First-principles data

r2SCAN with HSE06's shift gives amorphous In55Zn35W10 oxide (remark: a learned potential made the glass) a calculated optical band gap (Tauc) of 2.550 eV and a refractive index at 633 nm of 2.121.